First-principles data

r2SCAN+rVV10 with HSE06 band edges predicts that a hexagonal Cd(0001)/monoclinic PbTi3O7(001) stack (remark: this method failed a lab check: a barrier's change between two metals on one substrate) has an n-type SBH of 0.650 eV and a p-type SBH of 2.64 eV.

r2SCAN meta-GGA gives PdTi6As2 [P-62m] a real dielectric function ε1(633 nm) of -2.6 and an ε2 at 633 nm of 23.

r2SCAN+rVV10 predicts that C10H8N2O [P-1] has a B0 of 11 GPa.

DFT-LDA gives Cs2RbRhCl6 [Fm-3m] (+4.5% shear strain between [110] and [001]) an E_strained − E_unstrained of 0.776 meV/atom and a shearing stress (τ) of 0.191 GPa.

r2SCAN meta-GGA predicts that AlIr5La2B2 [P4/mbm] has a Vzz(La) of 30.9 ×10²¹ V/m², a La-site field-gradient asymmetry parameter of 0.19, an unsigned quadrupole coupling constant (QCC) of La of 154 MHz, a frequency of the uppermost La NQR line of 32.9 MHz, a Vzz(Al) of 1.81 ×10²¹ V/m² and an Al-site field-gradient asymmetry parameter of 0.00.

r2SCAN+rVV10 predicts that LaCuSe2 [P21/c] (remark: without LO-TO splitting) has a highest Γ-point phonon frequency of 233 cm⁻¹.

r2SCAN+rVV10 gives ScSeI [Pmmn] an average QTAIM charge of Sc of 1.80 e, an average QTAIM charge of Se of -1.21 e and an average QTAIM charge of I of -0.60 e.

HSE06 hybrid DFT gives Sn2BeO5 [Cmcm] a calculated min. direct gap of 3.91 eV, a ρ_calc of 5.83 g cm⁻³ and an E_compound − E_competing phases of 171 meV/atom.

r2SCAN+U+rVV10 predicts that amarantite Fe2O(SO4)2·7H2O has a stiffness matrix element C45 of 3.2 GPa, a stiffness matrix element C46 of -0.4 GPa and a stiffness matrix element C56 of -1.6 GPa.

HSE06 hybrid DFT predicts that VAgK2S4 [Fddd] has a calculated smallest direct gap of 2.483 eV.

r2SCAN+rVV10 gives amorphous 78SnO2–22Ga2O3 (mol%) (remark: a learned potential made the glass) a density d of 6.19 g cm⁻³.

r2SCAN meta-GGA predicts that InSrGe [P63/mmc] has an interband contribution to ε2 at 0.5 eV of 3.1, an interband contribution to ε2 at 0.75 eV of 7.9, an interband contribution to ε2 at 1 eV of 25, an interband contribution to ε2 at 1.25 eV of 18, an interband contribution to ε2 at 1.5 eV of 18 and an interband contribution to ε2 at 2 eV of 16.

r2SCAN meta-GGA predicts that Sc5AuSe4 [I4/m] has an enthalpy of formation of -1.62 eV atom⁻¹.

HSE06 hybrid DFT gives ZnRbAs [P-6m2] a calculated smallest direct gap of 1.003 eV.

r2SCAN with HSE06 band edges gives a hydrogen interstitial (H_i) in MgBaAsF [P4/nmm] (in the growth regime where the defect forms most readily) an E_f(q = +1, EF = E_VBM) of 0.47 eV and an E_f(q = -1, EF = E_VBM) of 2.97 eV.

r2SCAN+rVV10 predicts that ZrHg3Te2Br6 [C2/m] has an enthalpy of formation of -0.86 eV atom⁻¹.

r2SCAN+rVV10 gives amorphous 50.4In2O3-42.1ZnO-7.5SnO2 (mol%) (remark: a learned potential made the glass) a volumetric mass density of 6.581 g cm⁻³, a Young's modulus E of 102 GPa, a mean cation coordination number of 5.22, an average distance between bonded atoms of 2.115 Å and a formation energy per atom of -1.72 eV atom⁻¹.

r2SCAN meta-GGA gives NpTl3Br2F6 [P-3m1] an E above hull of 68 meV/atom, a cohesive energy of 4.01 eV atom⁻¹, a ρ_calc of 6.62 g cm⁻³ and an E_form (SOC) of -2.427 eV atom⁻¹.

r2SCAN+rVV10 gives InTlLiI3 [P21/m] a V/N of 40.1 Å³ per atom.

r2SCAN meta-GGA gives ordered CuIn0.5Al0.5Se1.5S0.5 [P1] (remark: signs depend on the cell's orientation) a linear electrooptic coefficient r52 (ionic term) of -1.08 pm/V, a linear electrooptic coefficient r63 (ionic term) of -1.05 pm/V, a linear electrooptic coefficient r41 (ionic term) of -1.04 pm/V, a linear electrooptic coefficient r23 (ionic term) of -0.15 pm/V, a linear electrooptic coefficient r42 (ionic term) of -0.21 pm/V and a linear electrooptic coefficient r51 (ionic term) of 0.07 pm/V.

r2SCAN+SOC gives Mn2CoZnN [P4/mmm] a m_orb(Zn) for M ∥ a of -0.002 Bohr magnetons and a m_orb(N) for M ∥ a of -0.002 Bohr magnetons.

r2SCAN with the gap of HSE06, with independent particles gives kesterite ZnCu2SiTe4 a film extinction coefficient at 365 nm of 1.63 and a thin-film refractive index (n) at λ = 365 nm of 3.74.

HSE06 hybrid DFT predicts that RuTaS4 [Pmn21] has a calculated bandgap energy of 0.00 eV.

r2SCAN meta-GGA predicts that NiPdSn [P21/m] has a R at λ = 450 nm of 49 %, a R at λ = 550 nm of 57 %, a R at λ = 633 nm of 61 % and a R at λ = 650 nm of 62 %.